DFT results

Calculations on Rb2Cu3O4 (space group C2/m) with r2SCAN+U yield a unit-cell volume of 308.2 Å³ and a number of atoms in the cell of 18. Calculations on tetragonal SrHg<sub>2</sub>Mg<sub>2</sub> (space group I4/mmm) with MS-PBEl yield a unit cell volume (Z = 2) of 268.5 Å³ and a volume per atom of 26.85 Å³. Calculations on tetragonal Zr<sub>2</sub>Au (space group I4/mmm) with DFT-r2SCAN yield a volume of the unit cell (Z = 2) of 126.8 Å³ and a volume per atom of 21.14 Å³. Calculations on Ni5Rh2Pd2 (space group P-1) with DFT-r2SCAN yield a volume of the conventional unit cell of 112.0 Å³ and a number of formula units Z of 1. Calculations on triclinic ZrWO<sub>4</sub> (space group P-1) with r2SCAN+rVV10 yield a conventional cell volume of 138.6 Å³, a number of formula units Z of 2 and a volume per atom of 11.55 Å³. With vdW-DF3-opt2, we obtain for BaSrO2 (space group R-3m) a cell volume (hexagonal axes, 12 atoms) of 227.5 Å³. Calculations on orthorhombic LaYPt<sub>2</sub> (space group Amm2) with SevenNet-0 (machine-learned potential) yield a unit cell volume of 191.7 Å³, a number of formula units Z of 2 and a volume per atom of 23.96 Å³. With DFT-r2SCAN, we obtain for rhombohedral HfAl<sub>8</sub>C<sub>7</sub> (space group R-3m) a cell volume V (hexagonal axes) of 555.8 Å³ and a number of atoms in the cell of 48.